MoGdO4 (space group I41/amd), (1 1 0)-oriented surface, half a plane of O termination above half a plane of GdMo, half a plane of O and 2 O, from the bulk band edges; r2SCAN+U; surface ionization energy 5.12 eV
monoclinic ScOF (space group P21/c), (11-1) surface, ending in F over O, from the bulk band edges; DFT (r2SCAN); surface ionization energy 7.21 eV
Ca2BN2H (space group Pnma), (100) surface, ending in Ca over H, from the bulk band edges; hybrid DFT (HSE06); surface ionization energy 3.98 eV
HfMgTeO6 (space group P42nm), (1 1 0)-oriented surface; DFT (r2SCAN); surface ionization energy 7.66 eV
NbTaLi2O6 (space group R3), (10-10)-oriented surface, 2 O termination above Li2TaNbO2, from the bulk band edges; DFT (r2SCAN); surface ionization energy 7.49 eV
AlOF (space group Pnma), (0 1 0)-oriented surface; DFT (r2SCAN); surface ionization energy 7.90 eV
Cd2SnSiAs4 (space group I-4), (110) surface, ending in CdSiAs2 over As, from the bulk band edges; r2SCAN+rVV10; surface ionization energy 5.26 eV
Ga4CaO7 (space group C2/c), (1 1 1)-oriented surface, O termination above Ca, Ga and O, from the bulk band edges; hybrid DFT (HSE06); surface ionization energy 7.58 eV
RhSrTeO6 (space group P-31c), (10-10)-oriented surface, Te (out of RhTe) termination above half a plane of O, half a plane of O, Rh (out of RhTe) and Sr2O4, from the bulk band edges; DFT (r2SCAN); surface ionization energy 5.59 eV
Hf3S5Te (space group P31m), ultrathin sheet, thickness 1 layer; DFT (r2SCAN); surface ionization energy 6.13 eV
HfSr4O6 (space group R-3c), (02-21)-oriented surface, O termination above Sr2O (out of Sr2O2) and O, from the bulk band edges; DFT (r2SCAN); surface ionization energy 4.63 eV
Cd4OS3 (space group Pmn21), (1 1 0)-oriented surface, S termination above Cd and S, from the bulk band edges; DFT (r2SCAN); surface ionization energy 6.46 eV